First-principles data

SnO₂ (tin(IV) oxide) (space group I-42d, tetragonal)
functional: hybrid DFT (HSE06)
volume of the conventional unit cell (12 atoms): 279.6 Å³

Rb₂PdCl₃Br (space group Amm2, orthorhombic)
functional: DFT (LDA)
unit cell volume: 415.0 Å³
number of formula units Z: 2
volume per atom: 29.65 Å³

SrMn₂O₃ (space group Cmmm, orthorhombic)
functional: CHGNet 0.3.0 (machine-learned potential)
unit cell volume (Z = 2): 181.7 Å³

Y₂InSbO₇ (space group Imma, orthorhombic)
functional: DFT (r2SCAN)
volume of the conventional unit cell (Z = 4): 565.8 Å³